EAM (force field) gives the Ni-Cu-Al compound NiCu$_{2}$Al in R$\bar{3}$m a unit-cell volume (hexagonal axes, 12 atoms) of 153.2 Å³.
r2SCAN gives B4AsP3 in P3m1 a unit-cell volume of 97.20 Å³, a number of atoms in the cell of 8 and a volume per atom of 12.15 Å³.
r2SCAN gives the Lu-Cu-In compound LuCu$_{4}$In in F$\bar{4}$3m a unit-cell volume (24 atoms) of 358.8 Å³.
r2SCAN gives Y$_{4}$Ge$_{2}$Sb in I$\bar{4}$2d a unit-cell volume (Z = 4) of 723.8 Å³.
r²SCAN+D3(BJ) gives Cd2NF in I41/amd a unit-cell volume (16 atoms) of 230.9 Å³.
r2SCAN predicts that the rubidium calcium magnesium arsenide Rb$_{2}$CaMgAs$_{2}$ in P$\bar{4}$m2 has a unit-cell volume of 190.5 Å³, a number of atoms in the cell of 6 and a volume per atom of 31.75 Å³.
r2SCAN gives the Y-Au-Bi compound Y$_{3}$Au$_{3}$Bi$_{4}$ in I$\bar{4}$3d a unit-cell volume of 1035 Å³ and a number of atoms in the cell of 40.
PET-OMat-S (machine-learned potential) gives the silver telluride AgTe in P6$_{3}$/mmc a unit-cell volume (4 atoms) of 102.1 Å³.
SevenNet-l3i5 (machine-learned potential) gives beta-nickel monoaluminide a unit-cell volume of 24.04 Å³ and a number of formula units Z of 1.
LDA predicts that the lead aluminum tin oxide PbAl$_{2}$SnO$_{6}$ in P4/mmm has a unit-cell volume of 101.3 Å³ and a number of formula units Z of 1.
PBEsol gives the iron tungsten phosphide FeWP$_{2}$ in P6$_{3}$/mmc a unit-cell volume (8 atoms) of 103.0 Å³.
r²SCAN+rVV10 gives the Sr-Ag-Au compound Sr$_{3}$Ag$_{2}$Au$_{3}$ in Cmcm a unit-cell volume (Z = 4) of 823.4 Å³ and a volume per atom of 25.73 Å³.
optB88-vdW gives the Ta-W compound TaW$_{4}$ in I4/m a unit-cell volume (10 atoms) of 164.4 Å³.
r2SCAN predicts that Sc2NS in R-3m has a unit-cell volume (hexagonal axes, 12 atoms) of 171.8 Å³.
r²SCAN+rVV10 predicts that Cs2Pm2US6 in C2/m has a unit-cell volume of 715.0 Å³ and a number of atoms in the cell of 22.
PBEsol+U predicts that Cu2ScAlO4 in P-3m1 has a unit-cell volume (Z = 1) of 90.84 Å³.
PET-OMat-S (machine-learned potential) predicts that the hafnium cobalt platinum silicide Hf$_{2}$CoPt$_{3}$Si$_{4}$ in Cm has a unit-cell volume of 306.0 Å³ and a number of atoms in the cell of 20.
r²SCAN+rVV10 predicts that NiCrO3 in R3c has a unit-cell volume (hexagonal axes) of 277.2 Å³, a number of atoms in the cell of 30 and a volume per atom of 9.240 Å³.
SevenNet-0 (machine-learned potential) predicts that Ge$_{2}$HfZrO$_{6}$ in P4mm has a unit-cell volume (10 atoms) of 142.0 Å³.
MACE-MPA-0 (machine-learned potential) predicts that the Li-Zr-Ni-In compound LiZr$_{2}$NiIn in Cmmm has a unit-cell volume (Z = 4) of 373.2 Å³.
r²SCAN+U gives the manganese tungsten oxide Mn$_{2}$WO$_{5}$ in P$\bar{1}$ a unit-cell volume (Z = 2) of 200.5 Å³.
r²SCAN+rVV10 gives NdC4SeF in P1 a unit-cell volume (21 atoms) of 304.7 Å³.
HSE06 gives the gadolinium nickel germanide GdNi$_{4}$Ge in Cmmm a unit-cell volume of 168.2 Å³ and a number of formula units Z of 2.
OFR2 gives Cs$_{2}$SnCl$_{4}$I$_{2}$ in I4/mmm a unit-cell volume (Z = 2) of 619.5 Å³.